Computed values

compound & space group & theory & result \\
\hline
Ca2SnF8 & C2/m & PBEsol & unit cell volume 304.5 Å³; number of formula units Z 2 \\
NiAgPd2In2 & P3m1 & r2SCAN & unit cell volume 97.28 Å³; number of atoms in the cell 6 \\